Compound & Symmetry & Case & Functional & Result \\
\hline
AlGa$_{2}$In$_{2}$Sb$_{5}$ & I-4m2, tetragonal & - & PET-OMat-S (machine-learned potential) & Hill shear modulus 22.38 GPa; modulus of elasticity (Hill average) 56.88 GPa; elastic stiffness constant C$_{11}$ 74.85 GPa; elastic stiffness constant C$_{12}$ 17.56 GPa; elastic stiffness constant C$_{13}$ 31.89 GPa; elastic stiffness constant C$_{33}$ 60.21 GPa \\
C$_{10}$H$_{24}$AlNO & P-1, triclinic & - & r²SCAN+rVV10 & electric field gradient V$_{zz}$ at N -15.0 ×10²¹ V/m²; EFG asymmetry (N) 0.84; abs(C$_{Q}$) for N 7.40 MHz; frequency of the uppermost N NQR line 7.09 MHz; electric field gradient V$_{zz}$ at Al 6.42 ×10²¹ V/m²; EFG asymmetry (Al) 0.91 \\
Pt$_{4}$CaSi$_{2}$ & P4$_{2}$/mnm, tetragonal & - & r²SCAN & Ca 3d projected DOS at the Fermi level (states/eV per Ca atom) 0.27; Pt 5d projected DOS at the Fermi level (states/eV per Pt atom) 0.34; Si 3p projected DOS at the Fermi level (states/eV per Si atom) 0.43 \\
W$_{2}$ZnY$_{2}$Pb$_{2}$O$_{12}$ & R-3, rhombohedral & +1% biaxial strain parallel to (0001) & PBE0 & calculated smallest direct gap 4.457 eV \\
PdBa$_{2}$Br$_{6}$ & P2$_{1}$/c, monoclinic & - & r²SCAN+rVV10 & electron effective mass m$_{e}$* at 17° from the (001) normal 4.7 m₀; m$_{e}$* at 17° from a 18 m₀; effective electron mass in the b direction 31 m₀ \\
IrRe$_{6}$B$_{3}$(10-12) slab & P6$_{3}$mc, hexagonal & - & r²SCAN & E$_{surf}$ 3.1 J m-2 \\
AuNb$_{2}$Te$_{4}$ & P3m1 & - & r²SCAN+rVV10 & unscreened intraband plasma energy 2.35 eV; minimum unscreened plasma energy over polarizations 1.97 eV; lowest plasmon energy 0.62 eV; extent of the optically clear region above the plasmon energy 0.44 eV; solar absorptance α$_{s}$ (opaque) 60 %; T$_{lum}$ (film thickness 10 nm) 27 % \\
TiMoSe$_{2}$Te$_{2}$ & P2/m, monoclinic & cell parameters taken from HfTiSe$_{2}$Te$_{2}$ & rVV10+SOC & density of states N(E) averaged over approximately E$_{F}$ ± 0.2 eV 0.579 states/eV per atom; highest spin moment of any atom 1.647 Bohr magnetons; maximum absolute site-resolved orbital moment m$_{orb}$ 0.019 Bohr magnetons \\